Simulation summary

Boltzmann transport at a constant relaxation time (r²SCAN's bands fitted to HSE06's, with spin-orbit coupling) predicts that ZrMoTe₂S₂ (P-3m1) (temperature: 300, bands: hse06) has a Seebeck coefficient without doping at 300 K of -87 μV/K.

a constant relaxation time in r²SCAN with spin-orbit coupling gives BaZrTe₃ (Pnma) (temperature: 300) a Seebeck coefficient without doping at 300 K of -21 μV/K.